Q: What does BEEF-vdW give for an yttrium-on-zirconium substitution (Y_{Zr}) (site 3 of 3) in RuZr5 [P4/mmm] (1/20 substitution)?
A: The substitution energy is 0.49 eV.

Q: What does GGA-PBEsol give for a manganese-on-copper substitution (Mn_{Cu}) in W2CuYO8 [P2/c] (1/4 substitution)?
A: The substitution energy is -0.56 eV.

Q: What does GGA-PBEsol give for an antimony-on-zinc substitution (Sb_{Zn}) in orthorhombic ZnSiN2 [Pna21] (1/8 substitution)?
A: The substitution energy is 5.11 eV.

Task: estimate the rev-vdW-DF2 result for a tellurium-on-sulfur substitution (Te_{S}) (site 3 of 3) in Ag2SrGeS3Se [P1] (1/12 substitution) (remark: doubtful: it includes the strain energy of another functional's geometry).
Answer: substitution energy 0.99 eV

Q: What does r²SCAN give for Sb substituting for Zr (site 1 of 4) in Zr5Te6 [P-3m1] (1 in 15)?
A: The substitution energy is 3.13 eV.

Q: What does HSE give for a tin-on-aluminum substitution (Sn_{Al}) in Al2ZnTi5 [C2/m] (1/8 substitution)?
A: The substitution energy is 0.30 eV.

Task: estimate the GGA-PBEsol result for a bromine-on-oxygen substitution (Br_{O}) (site 3 of 4) in Bi2SrO4 [C2/m] (1/16 substitution) (remark: doubtful: it includes the strain energy of another functional's geometry).
Answer: substitution energy 1.80 eV

Task: estimate the BEEF-vdW result for a gadolinium-on-niobium substitution (Gd_{Nb}) in Nb3S4 [P63/m] (1/12 substitution) (remark: doubtful: it includes the strain energy of another functional's geometry).
Answer: substitution energy -1.04 eV